## ThSiO4 (I41/a)
r2SCAN meta-GGA results
volume of the conventional unit cell (24 atoms): 289.2 Å³

## NbBe3 (R-3m)
r2SCAN meta-GGA results
volume of the conventional unit cell (hexagonal axes): 378.4 Å³
number of atoms in the cell: 36